| Formula | Symmetry | Method | Average distance from the Co site to its first coordination shell [Å] |
|---|---|---|---|
| Nb2CrMn3Co6 | C2/m | DFT-PBEsol | 2.644 |